{"compound": "tetragonal ordered MgSn0.5Ge0.5P2", "space_group": "I-4, no. 82", "method": "GIPAW in r2SCAN-L, on the structure from r2SCAN", "δ_iso(²⁵Mg) [ppm]": 70.9}